## zinc blende BP, (110) face
r2SCAN+rVV10 results
surface formation energy: 2.32 J m⁻²

## orthorhombic HfCrCo (Imma, #74)
r2SCAN results
Hf 5d orbital occupancy per atom: 3.1
EF-referenced center of mass of the occupied Hf 5d partial DOS: -2.32 eV
Cr 3d orbital occupancy per atom: 5.1
EF-referenced center of mass of the occupied Cr 3d partial DOS: -2.13 eV
Co 3d orbital occupancy per atom: 7.9
EF-referenced center of mass of the occupied Co 3d partial DOS: -1.88 eV

## tetragonal Ba2RhZnN (P4/mmm, #123)
r2SCAN+rVV10 results
remark: metallic, and in good metals electrons carry most of the heat
Pugh ratio (K/G): 2.11
longitudinal wave speed cL: 4.04 km/s
transverse elastic wave velocity vt: 2.18 km/s
average sound velocity: 2.43 km/s
Debye temperature θD: 248 K
minimum lattice thermal conductivity κ_min: 0.55 W/mK

## monoclinic TiTa4Mo (C2/m, #12)
GAM results
computed band gap: 0.00 eV

## orthorhombic MnFeCo2Si2 (Pmc2_1, #26), 1 + 1 superlattice
PBEsol results
formation energy: -0.47 eV per atom

## cubic Laves phase NbCo2, at 600 K
r2SCAN results
remark: metallic, and in good metals electrons carry most of the heat; the lattice part leaves out scattering by electrons, so may be too high
lattice contribution to the thermal conductivity: 8.6 W/mK
lattice thermal conductivity κ_pure of isotopically pure material: 8.6 W/mK
κ_lat (grain size 100 nm): 6.9 W/mK
thermal diffusivity α (lattice only): 2.7 mm²/s
volumetric specific heat at constant volume: 3.13 MJ/(m³ K)
anharmonic linewidth/frequency (heat-capacity-weighted, %): 1.0

## tetragonal ZnSeI4 (I-4, #82)
r2SCAN results
net magnetic moment μ: 0.00 μB/atom

## monoclinic ScTa3N6 (P2_1/c, #14)
r2SCAN results
formation energy: -1.31 eV per atom

## La3Ir0.5Ta0.5O7 (Cmcm, #63), disordered solid solution
r2SCAN results
V/N: 14.8 A^3/atom

## cubic RbLiSO4 (F-43m, #216)
vdW-DF2 results
frequency of the lowest Γ-point optical mode (negative values denote imaginary frequencies): -90.76 cm-1

## tetragonal RbTiF4 (P4/mbm, #127)
r2SCAN+U shifted to the HSE06 gap results
refractive index at 589 nm (E ⊥ c): 1.48
refractive index along the c axis at 589 nm: 1.52

## LiNbO2(0001)/ZnO(11-20)
r2SCAN+rVV10 with HSE06 band edges results
valence band step from the substrate to the film: 2.59 eV
conduction band step from the substrate to the film: 2.43 eV

## amorphous silicon-arsenic-selenium-sulfur (11 at.% Si, 31 at.% As, 31 at.% Se and 27 at.% S)
r2SCAN+rVV10 results
remark: a learned potential made the glass
site-averaged As Born charge: 1.34 e
site-averaged S Born charge: -1.37 e
site-averaged Se Born charge: -1.07 e
site-averaged Si Born charge: 2.52 e

## a-Zr0.9Mg0.1O1.9/4H-SiC stack
r2SCAN with hybrid band edges results
remark: a learned potential made the glass
valence-band offset ΔEv (barrier for holes from the semiconductor into the insulator): 2.031 eV

## rhombohedral SrCa2PdPt8 (R-3m, #166)
r2SCAN results
computed band gap: 0.00 eV

## 2H-CuScO2 (P6_3/mmc, #194)
r2SCAN results
absolute ratio of negative- to positive-Grüneisen mode contributions to thermal expansion at 300 K, calculated with r²SCAN: 32 %
αV/3 at 300 K (r2SCAN, full QHA): 3.9 ppm/°C

## tetragonal Ba2SrSc2O6 (I4/mmm, #139)
r2SCAN results
rms vibrational amplitude of barium along a single axis at T = 0 K: 0.037 Å
rms vibrational amplitude of strontium along a single axis at T = 0 K: 0.038 Å
rms vibrational amplitude of scandium along a single axis at T = 0 K: 0.039 Å
rms vibrational amplitude of oxygen along a single axis at T = 0 K: 0.063 Å

## cubic HfTaMoRh (F-43m, #216)
r2SCAN results
bulk modulus: 218 GPa

## rhombohedral V3Mo3Ni2 (R32, #155)
HSE06 results
remark: doubtful: the cell isn't fully relaxed
V/N: 13.4 A^3/atom

## monoclinic Cu3SnSeS3 (Cm, #8)
r2SCAN results
minimum Cu–S interatomic distance: 2.27 Å
minimum Cu–Se interatomic distance: 2.41 Å
minimum Sn–S interatomic distance: 2.45 Å

## Pd2US4 (I41/a)
HSE06 results
computed smallest direct gap: 1.57 eV

## orthorhombic Zn5Te4S (Imm2, #44), tellurium self-interstitial
HSE06 results
transition level ε(+1/0) measured from the VBM: 0.01 eV
transition level ε(+1/0) measured down from the CBM: 1.96 eV

## HoRuGe (Pnma)
r2SCAN results
11 component of the elastic stiffness tensor in Voigt notation: 208 GPa
12 component of the elastic stiffness tensor in Voigt notation: 88.6 GPa
13 component of the elastic stiffness tensor in Voigt notation: 90.1 GPa
22 component of the elastic stiffness tensor in Voigt notation: 208 GPa
23 component of the elastic stiffness tensor in Voigt notation: 132 GPa
33 component of the elastic stiffness tensor in Voigt notation: 193 GPa

## rhombohedral GaTe (R-3m, #166), hole transport
HSE06 + SOC results
900 K Seebeck coefficient when doped to 1e+18 carriers per cubic centimeter: 308 μV/K
900 K Seebeck coefficient when doped to 1e+19 carriers per cubic centimeter: 303 μV/K
900 K Seebeck coefficient when doped to 1e+20 carriers per cubic centimeter: 136 μV/K

## Zn3N2 (R-3m)
r2SCAN results
formation energy: 0.08 eV per atom
expt.: Zn3N2 (cubic, Ia-3): formation enthalpy -22.6 kJ/mol (298 K)

## tetragonal MgCdPbHgSe4 (I-4, #82)
LDA results
computed band gap: 0.94 eV

## tetragonal KMgHBr2 (P4/mmm, #123)
r2SCAN results
formation energy: -1.33 eV per atom

## hexagonal Ba2Au7Zn12 (P-6, #174)
r2SCAN results
Ba 5p orbital occupancy per atom: 6.0
EF-referenced center of mass of the occupied Ba 5p partial DOS: -13.62 eV
Au 5d orbital occupancy per atom: 9.8
EF-referenced center of mass of the occupied Au 5d partial DOS: -5.03 eV
Zn 3d orbital occupancy per atom: 10
EF-referenced center of mass of the occupied Zn 3d partial DOS: -7.60 eV

## Mg8NiGa2 (C2/m)
r2SCAN results
real permittivity ε′ at 633 nm: -18
absorptive part ε2 of the complex permittivity for 633 nm light: 34

## LiNbO3-type MgTiO3 (R3c, #161), at 300 K
r2SCAN results
size of cubic forces relative to harmonic forces in per cent for classical thermal motion: 15
percent 4-phonon contribution to τ⁻¹ of heat-carrying phonons: 4
Wigner coherence term as a percentage of total κL: 4

## Pb2(PO4)I (P21/c)
r2SCAN results
frequency of the highest polar LO mode: 1088 cm-1

## orthorhombic Cr2FeGe (Ama2, #40)
r2SCAN results
Fermi-level DOS projected onto Cr 3d orbitals (per eV per Cr atom): 0.50
Fermi-level DOS projected onto Fe 3d orbitals (per eV per Fe atom): 0.79
Fermi-level DOS projected onto Ge 4s orbitals (per eV per Ge atom): 0.027
Fermi-level DOS projected onto Ge 4p orbitals (per eV per Ge atom): 0.15